Calculated properties

When monoclinic CaLaMgTaO6 (Pc) is calculated with first-order quasi-harmonic phonons in HSE06 (with r2SCAN's k-mesh correction), the HSE06-calculated bulk modulus in the Reuss approximation at room temperature is 144.5 GPa, the linear expansion coefficient α averaged over 300–1000 K with the HSE06 hybrid functional is 10.5 10⁻⁶/K, the HSE06 direction-averaged linear CTE at room temperature is 9.1 10⁻⁶/K, the HSE06 Grüneisen parameter γ at room temperature is 1.52, the isobaric molar heat capacity at room temperature using the HSE06 hybrid functional is 200 J/(mol K) and the thermal pressure coefficient γV at room temperature calculated with HSE06 is 4.01 MPa/K.